First-principles data

| Compound | Symmetry | Method | Remark | Alloy formation enthalpy from the Cmcm parent compounds NiCuC4N4 and NiAgC4N4 [meV atom⁻¹] |
|---|---|---|---|---|
| Ni2CuAgC8N8 | Amm2 | rVV10 | doubtful: two programs disagree under rVV10 | 11.25 |